DFT results

Crystal & Space group & Case & Functional & Remark & Result \\
\hline
β-Zr2N2S(0001) on top of rutile CoF2(100) & - & - & r2SCAN+rVV10 with HSE06 band edges & - & valence band discontinuity ΔE_v (positive if higher in Zr2N2S) 1.84 eV; conduction band discontinuity ΔE_c (positive if higher in Zr2N2S) -1.70 eV \\
PbSc2SnO6 & R3 & - & DFT (r2SCAN) & - & Θ_D (elastic) 439.3 K \\
AgNi3In & P-1 & - & PET-OMat-S (machine-learned potential) & - & bulk modulus B_0 125 GPa \\
Cs2MoBrCl5 & I4mm & - & r2SCAN+U+rVV10 shifted to the HSE06 gap & - & RI at 589 nm (polarization ⊥ c) 2.07; refractive index along the c axis at 589 nm 1.94 \\
La4Sb3N2 & C2/m & - & r2SCAN+rVV10 & - & calculated band gap 0.00 eV \\
LiHSeO3 & P2_12_12_1 & - & DFT (r2SCAN) & signs depend on the cell's orientation & r63 0.64 pm/V; r41 0.47 pm/V; r52 -0.10 pm/V \\
X2-Y2SiO5 & C2/c & - & DFT (r2SCAN) & - & average atomic basin volume of yttrium from Bader analysis 12.7 Å3; average atomic basin volume of silicon from Bader analysis 2.8 Å3; average atomic basin volume of oxygen from Bader analysis 15.8 Å3 \\
Gd3MnGaS7 & P6_3 & 300 K & DFT (r2SCAN) & - & median heat-carrier MFP 44 nm; κ-weighted median phonon speed 2.3 km s⁻¹; median heat-carrier lifetime 16 ps \\